Simulation summary

r2SCAN+rVV10 gives ThTe3 (P21/m) a formation energy relative to the convex hull of 0.0 meV/atom, an atomization energy per atom of 4.61 eV atom⁻¹, a volumetric mass density of 7.15 g/cc and an E_form (SOC) of -1.137 eV atom⁻¹. When ThTe3 (P21/m) is measured, the density is 7.44 g/cm³ (ZrSe3 type, monoclinic, X-ray density, X-ray diffraction).
r²SCAN gives kieserite-type MgSeO4·H2O a hole eff. mass (3° from [10−1]) of 3.0 m_e, a m*h,b of 4.5 m_e and a hole eff. mass (3° from [101]) of 6.2 m_e.
r²SCAN predicts that MgTi2Rh5B2 (P4/mbm) has a theoretical E_gap of 0.00 eV.
r²SCAN gives CaRh2IrC (P4/mmm) a C_abs/V of a small sphere in water (400–700 nm) of 15 μm²/μm³ and a C_abs/V of a small sphere in water (700–1350 nm) of 4.8 μm²/μm³.